DFT results

| crystal | space group | functional | result |
|---|---|---|---|
| tetragonal Ir4VY2Si3 | P-4m2, #115 | r²SCAN | sizes of spin moments (with spin-orbit coupling, V) 0.72 μB; net spin moment (with spin-orbit coupling) 1.10 μB per formula unit |
| tetragonal PuNaF4 | P4/mmm, #123 | r²SCAN+U | sizes of spin moments (with spin-orbit coupling, Pu) 4.30 μB |
| monoclinic RuAu2Cl6 | C2/c, #15 | r²SCAN+rVV10 | sizes of spin moments (with spin-orbit coupling, Ru) 1.07 μB; net spin moment (with spin-orbit coupling) 1.82 μB per formula unit |
| tetragonal Bi2Ti2ZrSc | I4mm, #107 | r²SCAN | sizes of spin moments (with spin-orbit coupling, Ti) 0.87 μB |
| orthorhombic CrWP2 | Pmc2_1, #26 | r²SCAN | sizes of spin moments (with spin-orbit coupling, Cr) 1.84 μB |
| cubic NpPbF6 | Fm-3m, #225 | r²SCAN | sizes of spin moments (with spin-orbit coupling, Np) 2.45 μB; net spin moment (with spin-orbit coupling) 2.87 μB per formula unit |
| trigonal PuTlNaCl6 | P-31c, #163 | r²SCAN+U | sizes of spin moments (with spin-orbit coupling, Pu) 3.69 μB; net spin moment (with spin-orbit coupling) 3.86 μB per formula unit |
| Fe5Rh4Pt | P4/mmm | r²SCAN | sizes of spin moments (with spin-orbit coupling, Fe) 3.41 μB; sizes of spin moments (with spin-orbit coupling, Rh) 1.08 μB |